Calculated properties

| formula | symmetry | method | atomic volume [Å^3/atom] |
|---|---|---|---|
| cubic Cs2CuIrI6 | Fm-3m, cubic | PBEsol | 33.7 |
| CrCo3 | P63/mmc | MEAM (force field) | 11.1 |